Simulation summary

According to hybrid DFT (HSE06), a Fe-for-Al substitution (Fe_Al) in a-Al₄₀O₆₀ (remark: this method failed its lab check; a learned potential made the glass) has a standard deviation over sites of the transition level above valence band (+1/0) of 0.24 eV and a standard deviation over sites of the transition level above valence band (0/-1) of 0.33 eV.